Computed values

GaAs, substitutional Pt impurity at the Ga site ($\mathrm{Pt_{Ga}}$) by DD-RSH-CAM => transition level ε(0/+1) measured from the VBM 0.49 eV, transition level ε(0/+1) measured down from the CBM 1.04 eV, transition level ε(-1/0) measured from the VBM 0.79 eV, transition level ε(-1/0) measured down from the CBM 0.74 eV, transition level ε(-2/-1) measured from the VBM 1.28 eV, transition level ε(-2/-1) measured down from the CBM 0.24 eV
BiCdS$_2$Br (C2/m, no. 12), substitutional F impurity at the S site ($\mathrm{F_{S}}$), 4i Wyckoff site with reduced coordinates (0.36, 0, 0.95) by r2SCAN with HSE06 band edges => transition level ε(0/+1) measured from the VBM 2.20 eV, transition level ε(0/+1) measured down from the CBM 0.38 eV, transition level ε(-1/0) measured from the VBM 2.21 eV, transition level ε(-1/0) measured down from the CBM 0.37 eV
6H-ZnS, Zn vacancy ($\mathrm{V_{Zn}}$), Wyck. 2b, frac. coords. 1/3 2/3 0.83 by HSE06 (remark: further charges may be stable) => transition level ε(0/+2) measured from the VBM 0.61 eV, transition level ε(0/+2) measured down from the CBM 2.78 eV, transition level ε(-2/0) measured from the VBM 0.99 eV, transition level ε(-2/0) measured down from the CBM 2.40 eV
Ga2TeSe4 (I4/m), interstitial H by HSE06 (remark: further charges may be stable) => transition level ε(-1/+1) measured from the VBM 1.44 eV, transition level ε(-1/+1) measured down from the CBM 0.76 eV
ZnSnAsP (I2$_1$2$_1$2$_1$, no. 24), H at an interstitial site ($\mathrm{H_{i}}$) by HSE06 (remark: further charges may be stable) => transition level ε(-1/+1) measured from the VBM 1.08 eV, transition level ε(-1/+1) measured down from the CBM 0.06 eV
Ca2Mg(PO4)2·2H2O (P-1), interstitial Mg by r2SCAN with HSE06 band edges (remark: further charges may be stable) => transition level ε(0/+2) measured from the VBM 4.07 eV, transition level ε(0/+2) measured down from the CBM 3.41 eV
La3SbO3 (C2/m), interstitial O by HSE06 (remark: further charges may be stable) => transition level ε(-1/0) measured from the VBM 0.00 eV, transition level ε(-1/0) measured down from the CBM 1.30 eV, transition level ε(-2/-1) measured from the VBM 0.03 eV, transition level ε(-2/-1) measured down from the CBM 1.27 eV
4H-SiC, complex formed by a substitutional Ge impurity at the Si site and a substitutional vanadium impurity at the Si site by HSE06 => transition level ε(0/+1) measured from the VBM 1.08 eV, transition level ε(0/+1) measured down from the CBM 2.06 eV, transition level ε(-1/0) measured from the VBM 2.00 eV, transition level ε(-1/0) measured down from the CBM 1.14 eV
CaGa$_2$S$_4$ (Fddd, no. 70), H at an interstitial site ($\mathrm{H_{i}}$) by HSE06 => transition level ε(-1/+1) measured from the VBM 2.13 eV, transition level ε(-1/+1) measured down from the CBM 1.82 eV
InSbO$_4$ (P2$_1$/c, no. 14), H at an interstitial site ($\mathrm{H_{i}}$) by r2SCAN with HSE06 band edges => transition level ε(0/+1) measured from the VBM 2.71 eV, transition level ε(0/+1) measured down from the CBM 0.02 eV
chalcopyrite MgSiP$_2$ (I-42d, no. 122), P vacancy ($\mathrm{V_{P}}$) by DD-RSH-CAM => transition level ε(+2/+3) measured from the VBM 0.47 eV, transition level ε(+2/+3) measured down from the CBM 1.71 eV, transition level ε(+1/+2) measured from the VBM 0.49 eV, transition level ε(+1/+2) measured down from the CBM 1.69 eV, transition level ε(0/+1) measured from the VBM 1.24 eV, transition level ε(0/+1) measured down from the CBM 0.94 eV
HfSiO4 (I41/amd), B on Si's site next to N on O's site by PBE0 (remark: B_Si–N_O(+1) has rearranged away from the named sites) => transition level ε(+1/+3) measured from the VBM 2.09 eV, transition level ε(-1/+1) measured from the VBM 2.98 eV
MgO, F–F complex ($\mathrm{F_{O}}$–$\mathrm{F_{O}}$) by r2SCAN => transition level ε(0/+2) measured from the VBM 5.28 eV
melt-quenched amorphous La$_2$O$_3$, O self-interstitial ($\mathrm{O_{i}}$), averaged over sites by r2SCAN (remark: the same calculation in HSE06 failed its lab check; a learned potential made the glass) => transition level ε(0/+1) measured from the VBM 0.23 eV, transition level ε(-1/0) measured from the VBM 1.03 eV, transition level ε(-2/-1) measured from the VBM 0.44 eV, transition level ε(-2/0) measured from the VBM 0.73 eV
Ba3As2P4O16 (C2/c), K on Ba's site, site 8f at 0.21 0.07 0.77 by r2SCAN with HSE06 band edges (remark: further charges may be stable) => transition level ε(-1/0) measured from the VBM 1.58 eV, transition level ε(-1/0) measured down from the CBM 4.59 eV
Y$_3$CuGeSe$_7$ (P6$_3$, no. 173), Ge vacancy ($\mathrm{V_{Ge}}$) by HSE06 => transition level ε(+1/+2) measured from the VBM 0.80 eV, transition level ε(+1/+2) measured down from the CBM 1.26 eV, transition level ε(0/+1) measured from the VBM 0.87 eV, transition level ε(0/+1) measured down from the CBM 1.19 eV, transition level ε(-2/0) measured from the VBM 1.01 eV, transition level ε(-2/0) measured down from the CBM 1.05 eV